Computed values

Compound & Symmetry & Functional & Result & lab value \\
\hline
galena (lead sulfide) & Fm$\bar{3}$m & r²SCAN & highest hole effective mass in any crystal direction 0.17 mₑ; vertical energy spacing from the valence band edge to the next band below 1.83 eV; closest approach in energy of the next band to the lowest conduction band in the vicinity of the CBM 1.49 eV; smallest separation ΔE$_{min}$ to the next band for near-edge hole states 1.74 eV; energy of the lowest opposite-spin conduction state above the conduction band minimum 0.00 eV; energy separation between the VBM and the opposite-spin valence band edge 0.00 eV & hole mass = 0.1 m_e (approximate) \\
orthorhombic germanium telluride & Pnma & r2SCAN+rVV10 & highest hole effective mass in any crystal direction 1.08 mₑ; vertical energy spacing from the valence band edge to the next band below 0.44 eV; closest approach in energy of the next band to the lowest conduction band in the vicinity of the CBM 1.31 eV; smallest separation ΔE$_{min}$ to the next band for near-edge hole states 0.24 eV; larger of the average electron and hole effective masses 0.27 mₑ & GeTe (R3m): hole mass = 0.3 m_e (2e+20 carriers per cm³, density-of-states) \\